Simulation summary

With r2SCAN meta-GGA, we obtain for Ir4Mg (I4/m, No. 87) an Ir 5d partial density of states at the Fermi level per eV per Ir atom of 0.64.

Calculations on perovskite BiO3Sr with DFT (PBEsol) (remark: doubtful) yield a harmonic mean of the directional hole effective masses of 0.945 m_0.

Calculations on GaPt4Sb (P4/mmm, No. 123) with r2SCAN meta-GGA yield a Drude plasma energy ħΩ_p of 6.79 eV, a root mean square (RMS) electron velocity on the Fermi surface of 10.5 ×10⁵ m/s, a ρ0λ product of 11.7 ×10⁻¹⁶ Ω m², a minimum plasma energy ħω_p of 6.08 eV, a largest intraband plasma frequency of 8.02 eV and an electrical resistivity times electron mean free path (ρ·λ) for transport along the best axis of 8.68 ×10⁻¹⁶ Ω m².

With r²SCAN+rVV10 shifted to the HSE06 gap, we obtain for Cs2NaMg2H7 (I4/mmm) a zero-frequency electronic refractive index of 1.85, an optical permittivity ε_opt of 3.41, a real refractive index (589 nm) of 1.90, an optical anisotropy Δn in the long-wavelength limit of 0.022, a Δn(589 nm) of 0.024 and an Abbe value of 22.

Calculations on H3LaO12S3 (P63, No. 173) with r²SCAN shifted to the HSE06 gap yield a lowest photon energy with direct absorption coefficient α_dir ≥ 1 μm⁻¹ of 7.73 eV, a calculated absorption onset energy minus bandgap of 0.07 eV, a lowest photon energy with direct absorption coefficient α_dir ≥ 10 μm⁻¹ of 7.96 eV, an α at 589 nm (direct transitions only) of 0.00 per μm and a photovoltaic efficiency limit of a 0.5 μm film from direct optical transitions of 0.0 %.

With r²SCAN+rVV10, we obtain for As2CuMgY (P3m1, No. 156) a ΔEf of -0.98 eV per atom.

Calculations on scheelite-type lutetium orthovanadate with r2SCAN meta-GGA yield an average linear thermal expansion coefficient at 1000 K of 8.3 ppm/K and an average linear thermal expansion coefficient at 1300 K of 8.3 ppm/K.

With r²SCAN+U, we obtain for CrF4Sr (I4/mcm, No. 140) (evaluated at temperature T = 600 K) a phononic part of the thermal conductivity for heat flow along the crystallographic a axis of 1.9 W/(m K), a lattice thermal conductivity along the b axis of 1.9 W/(m K) and a lattice thermal conductivity κl in the c direction of 2.1 W/(m K).

Calculations on a substitutional magnesium impurity at the scandium site next to a substitutional aluminum impurity at the scandium site (Mg_{Sc}–Al_{Sc}) in cubic scandium oxide with HSE06 hybrid DFT (remark: the host may rearrange around Al_Sc–Mg_Sc(+1); the host may rearrange around Mg_Sc(+1)) yield a binding energy of the complex (energy cost of separating the pair) for Al_{Sc}⁰ + Mg_{Sc}⁺ ⇌ (Al_{Sc}–Mg_{Sc})⁺ of 0.27 eV.

Calculations on GaMo5Nb6 (Immm, No. 71) with r2SCAN meta-GGA (remark: metallic, and in good metals electrons carry most of the heat) yield a B/G ratio of 2.68, a compressional wave velocity of 5.87 km s⁻¹, a transverse wave speed cT of 2.93 km s⁻¹, a Debye-averaged speed of sound of 3.29 km s⁻¹, a Debye temp. of 383 K and a minimum lattice thermal conductivity κ_min of 1.0 W/(m K).

With r²SCAN+rVV10, we obtain for C8H7NdO9 (P-1, No. 2) a B/G ratio of 1.83, a compressional wave velocity of 5.00 km s⁻¹, a transverse wave speed cT of 2.81 km s⁻¹, a Debye-averaged speed of sound of 3.13 km s⁻¹, a Debye temp. of 440 K and a minimum lattice thermal conductivity κ_min of 1.3 W/(m K).

With r2SCAN meta-GGA, we obtain for Co3Fe13 (P4/mmm, No. 123) a mean atomic volume of 11.5 Å³ per atom.

With r2SCAN meta-GGA, we obtain for BaMgSn3 (I4mm, No. 107) a 5p-projected electron count per Ba site in the occupied bands of 6.0, a mean energy of the filled barium 5p states measured from the Fermi level of -14.50 eV, a 5s-projected electron count per Sn site in the occupied bands of 1.6, a mean energy of the filled tin 5s states measured from the Fermi level of -7.23 eV, a 5p-projected electron count per Sn site in the occupied bands of 3.1 and a mean energy of the filled tin 5p states measured from the Fermi level of -2.59 eV.

Calculations on Ag2Be2F7Rb (R32, No. 155) with r2SCAN meta-GGA yield a ΔEf of -2.62 eV per atom.

Calculations on MgO6Pb2Ru (C2/m, No. 12) with r2SCAN meta-GGA (remark: doubtful; without LO-TO splitting) yield a top zone-centre optical mode of 701 cm-1.

Calculations on Y3TaO7(010) on cubic C(100) with r²SCAN+rVV10 yield a shortest nearest-neighbor distance across the interface of 1.25 angstrom.